Calculated properties

[r²SCAN] Sn6GeSi5 (P3m1), neutral F interstitial, 36-atom cell: displacement d_max of the most displaced host atom = 0.086 Å
[r²SCAN] Y4Pd3Ge (Pmm2), neutral H(i), 32-atom cell: displacement d_max of the most displaced host atom = 0.124 Å
[r²SCAN] Ti2Rh (Cmcm), neutral V(Rh), 36-atom cell: displacement d_max of the most displaced host atom = 0.174 Å